Computed values

Q: What does r2SCAN+rVV10 give for TiSiTe₆ (C2/m)?
A: The unit cell volume (32 atoms) is 937.9 Å³ and the volume per atom is 29.31 Å³.

Task: estimate the PBEsol result for Ta3PtN (Pm-3m).
Answer: volume of the unit cell (Z = 1) 72.86 Å³

Q: What does r²SCAN give for Cu₄AlGa₃O₈ (C2/m)?
A: The unit cell volume is 342.6 Å³, the number of formula units Z is 2 and the volume per atom is 10.71 Å³.

Task: estimate the r²SCAN result for Hf₃MoN₆ (R3).
Answer: volume of the unit cell (hexagonal axes, 60 atoms) 738.6 Å³ and volume per atom 12.31 Å³

Task: estimate the MS0 result for ThTeF₂ (Pmmn).
Answer: volume of the conventional unit cell (Z = 2) 154.8 Å³

Task: estimate the MACE-MPA-0 (machine-learned potential) result for PbC₃O₈ (Cmmm).
Answer: conventional cell volume 250.3 Å³, number of atoms in the cell 24 and volume per atom 10.43 Å³

Task: estimate the LDA result for GeSc2Te4 (R-3m).
Answer: cell volume V (hexagonal axes, 21 atoms) 577.7 Å³ and volume per atom 27.51 Å³

Q: What does PBE+D3(BJ) give for W₃MoS₃Se₅ (P3m1)?
A: The volume of the conventional unit cell is 226.6 Å³ and the number of atoms in the cell is 12.